Computed values

VHfS4 (I-4), spins alternating (101) planes
functional: MS-B86bl
magnetization M: 0.00 Bohr magnetons per atom

NbS3-I
functional: the study of doping limits (r2SCAN+rVV10, against HSE06's band edges)
n-type dopability limit below the conduction-band minimum (CBM): -0.36 eV
p-type dopability limit above the valence band edge: 0.04 eV

InAl (C2/m)
functional: HISS+SOC
remark: doubtful: it relaxed to a cell whose proportions differ from the given one's by over 8%
calculated bandgap energy: 0.00 eV

Ra2InO3Br (P4/nmm)
functional: r2SCAN shifted to the HSE06 gap
refractive index n (λ → ∞): 1.97
clamped-ion dielectric permittivity ε(∞): 3.89
n(589 nm): 2.03
birefringence in the long-wavelength limit: 0.012
birefringence (λ = 589 nm): 0.014
Abbe's number: 23

W4B3 (C2/m)
functional: r²SCAN
absorptive part ε_2 of the interband dielectric function averaged from 800 to 2500 nm: 42

L12 VRh3, +1.2% uniaxial strain along [001]
functional: r²SCAN
N(E) within ~0.2 eV of E_F: 0.560 states/eV per atom
mean Fermi velocity ⟨v_F⟩: 5.070 10⁵ m/s
strain energy E_s: 1.903 meV/atom
applied uniaxial stress (σ > 0 for tension): 3.833 GPa

CaAs (P-62m), missing arsenic atom, site 4h at 1/3 2/3 0.22
functional: HSE06
ε(+1/0) − E_v: 0.37 eV
E_c − ε(+1/0): 0.02 eV

OsS2Cl12 (C2/m)
functional: rVV10
ΔH_f: -0.48 eV atom⁻¹

A15 Mo3Al (Pm-3n), +2% uniaxial strain along [111]
functional: EAM (force field)
strain energy E_s: 4.648 meV/atom
applied uniaxial stress (σ > 0 for tension): 4.570 GPa

YMoO3 (Pnma)
functional: HSE06
remark: not the ground state
calculated bandgap energy: 1.69 eV

Sm3CoAlS7 (P6_3)
functional: r²SCAN
magnitude of the Al quadrupole coupling constant: 0.669 MHz
highest nuclear quadrupole resonance frequency of aluminum: 0.200 MHz

SrCa4CdS6 (C2/m)
functional: HSE06
volume per atom: 23.4 A^3/atom

RhAsS (Pca2_1), holes
functional: r2SCAN + spin-orbit coupling
remark: The undoped crystal's own electrons and holes change the coefficient by 10 μV/K or more up to 10¹⁸ per cm³ at 900 K, and the second set's often at heavier doping and lower temperature too. Those values hang on the gap, and on giving electrons and holes the same relaxation time. r2SCAN usually makes a gap too narrow. HSE06 gives these bands a gap of 1.83 eV
absolute Seebeck coefficient S(T = 900 K) at doping level N = 1e+18 cm⁻³: 751 μV/K
absolute Seebeck coefficient S(T = 900 K) at doping level N = 1e+19 cm⁻³: 569 μV/K
absolute Seebeck coefficient S(T = 900 K) at doping level N = 1e+20 cm⁻³: 372 μV/K
absolute Seebeck coefficient S(T = 900 K) at doping level N = 1e+21 cm⁻³: 186 μV/K

Ba5Mo2N7 (P-1)
functional: r²SCAN
volume per atom: 20.4 A^3/atom

V5Rh6Ga (Immm)
functional: r²SCAN
principal EFG component V_zz at the Ga site: 1.19 ×10²¹ V/m²
asymmetry parameter of the electric field gradient at Ga: 0.81
magnitude of the Ga quadrupole coupling constant: 4.91 MHz
highest nuclear quadrupole resonance frequency of gallium: 2.71 MHz

MgScIrSn (F-43m)
functional: r²SCAN
reciprocal of the direction-averaged inverse hole effective mass: 0.397 m_e